Calculated properties

NiSi2 (I4/mmm) / LDA / unit cell volume (6 atoms) 72.71 Å³ / volume per atom 12.12 Å³